Calculated properties

- ordered Zr0.25Ti0.75V2N (space group No. 107): GFN1-xTB (tight binding) volume 11.0 Å³/atom
- FrGa3 (space group I-4m2): r²SCAN in-plane electron effective mass m*ab 0.11 m_e, electron effective mass along c 0.34 m_e
- MoSi2 on Si (111), with Cl segregation: r²SCAN with HSE06 band edges (remark: this method failed its lab check) n-SBH 0.37 eV, p-SBH 0.75 eV
- Ge4La3Zn2 (space group No. 12): r²SCAN ħω_p 2.44 eV, Fermi-surface rms average of vF 4.03 ×10⁵ m/s, electrical resistivity times electron MFP 36.5 ×10⁻¹⁶ Ω m², minimum unscreened plasma frequency 1.90 eV, ħω_p (max) 2.83 eV, ρλ product along the best axis 30.9 ×10⁻¹⁶ Ω m²
- Ir9Nb2V (space group No. 123): r²SCAN electric field gradient (EFG) Vzz at niobium nuclei -0.07 ×10²¹ V/m², ηQ(Nb) 0.00, magnitude of e²qQ/h at the Nb site 0.563 MHz, maximum niobium nuclear quadrupole resonance (NQR) frequency 0.094 MHz, electric field gradient (EFG) Vzz at vanadium nuclei -0.15 ×10²¹ V/m², ηQ(V) 0.00
- AsSc2Te (space group No. 160): r²SCAN reflectance (λ = 450 nm) 38 %, reflectance (λ = 550 nm) 38 %, reflectance (λ = 633 nm) 39 %, reflectance (λ = 650 nm) 39 %
- H2HfTe (space group No. 160), (11-20)-oriented surface, 7.1 Å thick film: MS0 surface energy 0.59 J m-2
- CaHfNi2BiSb (space group P-4m2): r²SCAN magnetic moment per atom 0.00 μB per atom
- BaGeB2S6 (space group P1): HSE06 calculated minimum direct band gap 3.75 eV, calculated Eg^SOC 3.56 eV
- Mg2NiSi (space group No. 194): r²SCAN mean Bader effective charge QB of Mg 1.52 e, mean Bader effective charge QB of Ni -1.99 e, mean Bader effective charge QB of Si -1.05 e
- Al5Fe10Zn (space group No. 97): r²SCAN magnetic moment per atom 0.00 μB per atom
- RhCuTe4 (space group P2/m), at 4 GPa: HSE06 lowest optical phonon frequency at Γ (imaginary shown as negative) 71.20 cm⁻¹